Simulation summary

the zircon-type HfSiO₄(100)–Hf(0001) interface was studied in r2SCAN+rVV10 (remark: this method failed its lab check), where its work of separation equals 1.83 J/m², its interfacial work of adhesion (bounded above by 2γ of the metal) equals 1.83 J/m² and its contact angle (CA) equals 99 deg.
a film of In(101) (I4/mmm) on NbPd₃(001) (I4/mmm) was studied in r2SCAN+rVV10, where its work of separation equals 2.84 J/m², its minimum atom–atom distance between film and substrate equals 2.71 angstrom and its contact potential across the interface equals -0.719 eV.
a film of Sr₂Nb₅O₉(001) (P4/mmm) on IrO₂(110) (P4₂/mnm) was studied in r2SCAN+rVV10, where its work of separation equals 2.71 J/m², its minimum atom–atom distance between film and substrate equals 1.90 angstrom and its contact potential across the interface equals -3.49 eV.
a film of Cu(100) (Fm3̄m) on BaSiO₃(001) (P2₁2₁2₁) was studied in r2SCAN+rVV10 (remark: this method failed a lab check: work of separation), where its work of separation equals 0.685 J/m².
a film of BaBr₂(001) (Pnma) on BaNiO₃(101̄0) (P6₃/mmc), fit 2 was studied in r2SCAN+rVV10, where its work of separation equals 0.493 J/m², its minimum atom–atom distance between film and substrate equals 2.62 angstrom and its interface dipole barrier equals 2.12 eV.
Within r2SCAN+rVV10, a film of IrO₂(110) (P4₂/mnm) on Er(0001) (P6₃/mmc), fit 2 is found to have a work of separation of 6.08 J/m², a minimum atom–atom distance between film and substrate of 2.13 angstrom and a contact potential across the interface of 2.62 eV.
a film of Nb₃Au(100) (Pm3̄n) on CuMnAs(001) (P4/nmm) was studied in r2SCAN+rVV10, where its work of separation equals 4.05 J/m², its minimum atom–atom distance between film and substrate equals 2.53 angstrom and its contact potential across the interface equals -0.219 eV.
P4/nmm ZrSiS(001) on R-3m Y2C(10-14) was studied in r2SCAN+rVV10, where its work of separation equals 1.50 J/m², its minimum atom–atom distance between film and substrate equals 2.89 angstrom and its contact potential across the interface equals 1.97 eV.
Within r2SCAN+rVV10, a film of VNi₃(101) (I4/mmm) on CaGeN₂(110) (I4̄2d) (remark: this method failed a lab check: work of separation) is found to have a work of separation of 3.58 J/m².
Within r2SCAN+rVV10, the fluorite-type SrF₂(111)–In(101) interface (remark: this method failed a lab check: a work of adhesion's change between two substrates) is found to have a work of separation of 0.310 J/m², an interfacial work of adhesion (bounded above by 2γ of the metal) of 0.315 J/m² and a contact angle (CA) of 113 deg.
Within r2SCAN+rVV10, a film of NbSb₂(201̄) (C2/m) on Sb₂Te₃(0001) (R3̄m) (remark: this method failed a lab check: work of separation) is found to have a work of separation of 0.380 J/m².
Within r2SCAN+rVV10, a film of TaO₂(110) (P4₂/mnm) on Y₂SiO₅(201̄) (C2/c) (remark: this method failed a lab check: work of separation) is found to have a work of separation of 1.34 J/m².
a film of RbBr(100) (Fm3̄m) on RhF₃(101̄4) (R3̄c) was studied in r2SCAN+rVV10, where its work of separation equals 0.94 J/m², its minimum atom–atom distance between film and substrate equals 2.45 angstrom and its interface dipole barrier equals -3.15 eV.
a film of Li(110) (Im3̄m) on Co₂AlSi₂(112̄0) (P3̄m1) was studied in r2SCAN+rVV10, where its work of separation equals 2.11 J/m², its minimum atom–atom distance between film and substrate equals 2.38 angstrom and its contact potential across the interface equals -1.73 eV.
a film of PrHg(110) (Pm3̄m) on RbF(100) (Fm3̄m) was studied in r2SCAN+rVV10 (remark: this method failed a lab check: work of separation), where its work of separation equals 0.387 J/m².
Within r2SCAN+rVV10, Im-3m V(110) on Fm-3m Rh(111), fit 4 is found to have a work of separation of 6.57 J/m², a minimum atom–atom distance between film and substrate of 2.45 angstrom and a contact potential across the interface of -0.273 eV.
a film of Ni₃S₂(101̄1) (R32) on SrBi₂Ta₂O₉(100) (Cmc2₁) was studied in r2SCAN+rVV10 (remark: this method failed a lab check: work of separation), where its work of separation equals 0.84 J/m².
Cu(111) on Y2SiO5(001) (X2 oxyorthosilicate structure) was studied in r2SCAN+rVV10 (remark: this method failed a lab check: a work of adhesion's change between two substrates), where its work of separation equals 0.91 J/m², its interfacial work of adhesion (bounded above by 2γ of the metal) equals 0.91 J/m² and its contact angle (CA) equals 121 deg.
a film of TbHg(100) (Pm3̄m) on Cu₂ZnSiTe₄(001) (I4̄2m) was studied in r2SCAN+rVV10 (remark: this method failed a lab check: work of separation), where its work of separation equals 2.36 J/m².
Within r2SCAN+rVV10, a film of RbCl(110) (Fm3̄m) on NaTmS₂(101̄4) (R3̄m) is found to have a work of separation of 0.390 J/m², a minimum atom–atom distance between film and substrate of 2.80 angstrom and an interface dipole barrier of -1.26 eV.
Within r2SCAN+rVV10, Nb(110) on Pd2Si(10−11) (Fe2P structure) (remark: this method failed its lab check) is found to have a work of separation of 3.48 J/m², an interfacial work of adhesion (bounded above by 2γ of the metal) of 3.48 J/m² and a contact angle (CA) of 66 deg.
Within r2SCAN+rVV10, a film of TiGe₂(111) (Fddd) on AgTaF₆(001) (P4₂/mcm) (remark: this method failed a lab check: work of separation) is found to have a work of separation of 0.71 J/m².
Within r2SCAN+rVV10, a film of SrO(100) (Fm3̄m) on BiVO₄(010) (C2/c) is found to have a work of separation of 0.927 J/m², a minimum atom–atom distance between film and substrate of 2.38 angstrom and an interface dipole barrier of -3.11 eV.
Within r2SCAN+rVV10, a film of MoO₂(100) (P2₁/c) on TaVO₅(100) (Pnma), fit 2 (remark: this method failed a lab check: work of separation) is found to have a work of separation of 0.633 J/m².